Simulation summary

Fe2VO5 [Cmcm] by PBE+U → conventional cell volume (Z = 4) 373.8 Å³, volume per atom 11.68 Å³